DFT results

We ran RPA+ on HSE06's orbitals on vacancy-mediated fluorine diffusion on the oxygen sublattice in HfO2 (monoclinic, singly positive) (remark: this method missed its lab check) and found that its activation energy for migration in the (1 0 0) plane is 3.09 eV.
When Ce3ZrO7 in Cmcm, #63 is calculated with r²SCAN+U, the μ_0M_s is 0.14 T and the electron spin polarisation at εF is 100 %.
When F on S's site in Ba2SeS in R-3m is calculated with r²SCAN+rVV10 with HSE06 band edges (remark: further charges may be stable), the transition level ε(+1/0) measured from the VBM is 2.87 eV and the transition level ε(+1/0) measured down from the CBM is 0.04 eV.
We ran r²SCAN+rVV10 on CH3NdO7S in P41, #76 (remark: 4f levels left out) and found that its calculated energy band gap is 5.06 eV.
When Na2PaUO6 in P21/c, #14 is calculated with DFT-r2SCAN, the me* at 10° from the ab-plane normal is 4.5 m0, the electron m* at 10° relative to the a axis is 5.5 m0 and the electron effective mass along b is 5.5 m0.
When Pd3As2S8 in P-3m1, #164 (for T = 300 K) is calculated with r²SCAN+rVV10, the κL is 2.3 W/(m K), the κL (isotopically pure) is 2.3 W/(m K), the lattice contribution to the thermal conductivity with 100 nm grains is 1.4 W/(m K), the lattice component of thermal diffusivity is 1.4 mm²/s, the CV is 1.56 MJ/(m³ K) and the heat-capacity-weighted phonon–phonon linewidth in per cent of frequency is 1.2.
We ran DFT-r2SCAN on the (Si_Al–N_i) defect complex in 2H-AlN and found that its metastable transition level ε(0/-1) measured from the VBM is 4.72 eV.
We ran DFT-r2SCAN on BaFe2N2 in Ibam, #72 and found that its bulk modulus B is 67.9 GPa.